DFT results

| Crystal | Space group | System | Method | Remark | Result |
|---|---|---|---|---|---|
| monoclinic CrMnF₄ | #14 | - | r²SCAN+U | - | hull distance 15 meV atom⁻¹; density 3.88 g cm⁻³ |
| orthorhombic ordered Ba₀.₅Ca₀.₅Au₅ | #47 | - | DFT (r2SCAN) | - | electronic density of states N(E_F) with SO coupling 0.36 per eV per atom |
| rhombohedral Al₂GaAg(011̄2) | #166 | - | DFT (r2SCAN) | - | work function φ 4.29 eV |
| BaInF5 | P21/c | - | DFT (r2SCAN) | - | mean atomic volume 16.2 A^3/atom |
| BaBiO(AsO4) | C2/m | - | DFT (r2SCAN) | - | Ba-site V_zz -12.0 ×10²¹ V/m²; asymmetry parameter of the electric field gradient at Ba 0.53; Ba NQCC (absolute value) 68.4 MHz; highest nuclear quadrupole resonance frequency of barium 35.8 MHz; Bi-site V_zz -85.0 ×10²¹ V/m²; asymmetry parameter of the electric field gradient at Bi 0.64 |
| monoclinic dibarium trisilicate | #14 | nitrogen-on-oxygen substitution (N(O)), 4e site (0.5, 0.65, 0.71) | r²SCAN with HSE06 band edges | - | donor ionization energy (+/0) 6.25 eV; acceptor ionization energy (0/-) 2.21 eV; E_c − ε(0/-) 4.09 eV |
| SrMgIn6 | P4/mmm | - | DFT (r2SCAN) | - | d_NN(In–In) 2.85 Å; Mg–In nearest-neighbor distance 3.03 Å; Sr–In nearest-neighbor distance 3.58 Å |
| monoclinic ordered In₀.₆₂₅Al₀.₃₇₅N | #8 | - | MACE-MPA-0 (machine-learned potential) | - | E_f -0.46 eV/atom |
| Ni2CuAl2 | R3m | - | HSE03 | - | theoretical VBM–CBM gap 0.00 eV |
| monoclinic InCuCa₄ | #15 | - | DFT (r2SCAN) | - | real dielectric function ε_1(633 nm) -11; imaginary dielectric function ε_2(633 nm) 11 |
| tetragonal MoRu₂Si | #123 | - | DFT (r2SCAN) | - | bulk modulus 296 GPa |
| C5H7N3O2S | P21/c | - | r²SCAN+SOC | - | spin splitting ΔE_VB 0.00 meV; spin-splitting parameter α of the valence band 0.00 eV Å; spin splitting of the conduction band 0.00 meV; spin-splitting coefficient α for conduction electrons 0.00 eV Å |
| a-HfO₂ covered by Y₃Ir | - | - | DFT (r2SCAN) | a learned potential made the glass; this method failed a lab check: effective work function on HfO₂ | WF_eff 3.29 eV |
| monoclinic CuAuRb₂Te₂ | #12 | - | DFT (LDA) | - | mean atomic volume 33.6 A^3/atom |
| tetragonal YSrSi | #129 | - | MACE-MPA-0 (machine-learned potential) | - | shear modulus (VRH average) 16.21 GPa; Young's modulus (Voigt–Reuss–Hill average) 42.49 GPa; single-crystal elastic constant C11 57.07 GPa; single-crystal elastic constant C12 25.44 GPa; single-crystal elastic constant C13 31.49 GPa; single-crystal elastic constant C33 46.45 GPa |
| trigonal HgCd₅Se₄Te₂ | #156 | - | Stillinger-Weber (force field) | - | lowest zone-center optical phonon frequency (negative if imaginary) 26.93 cm⁻¹ |
| monoclinic Sn₂AgAs₃ | #9 | temperature: 300 K | r²SCAN+rVV10 | - | phonon frequency at which cumulative κ_lat reaches 50% of the total 25 cm⁻¹; phonon frequency at which cumulative κ_lat reaches 90% of the total 77 cm⁻¹ |
| C14H16F2O2 | P-1 | - | r²SCAN+rVV10 | - | n(C 2p) per atom summed over filled states 2.8; DOS-weighted average of E − E_VBM over occupied C 2p states -4.51 eV; n(H 1s) per atom summed over filled states 0.7; DOS-weighted average of E − E_VBM over occupied H 1s states -5.10 eV; n(O 2p) per atom summed over filled states 4.5; DOS-weighted average of E − E_VBM over occupied O 2p states -3.66 eV |
| tetragonal CuNi₆Ti | #123 | - | DFT (r2SCAN) | - | net spin moment 0.23 μ_B/atom |
| Y3O2(SeO3)2Cl | Pnma | at 600 K | DFT (r2SCAN) | - | 3rd-order/2nd-order force ratio in percent for thermal displacements with classical statistics 21; percentage of the inverse lifetime of heat-carrying phonons due to four-phonon collisions 13; off-diagonal contribution to lattice thermal conductivity in percent 49 |
| cubic ZnIrSc₄ | #216 | - | DFT (r2SCAN) | - | theoretical band gap including spin-orbit coupling 0.00 eV |
| Zr2ZnAl3 | R-3m | - | DFT (r2SCAN) | - | mean ε2 over 800–2500 nm (interband only, no Drude term) 32 |
| monoclinic HgBiN | #12 | - | r²SCAN+rVV10 | - | bulk modulus 16 GPa |
| orthorhombic TiHf₃Ba₄O₁₂(100) | #38 | outermost layer BaO, subsurface HfO₂, BaO, HfO₂, BaO and HfO₂, from the bulk band edges | DFT (r2SCAN) | - | surface ionization potential (IP) 3.90 eV |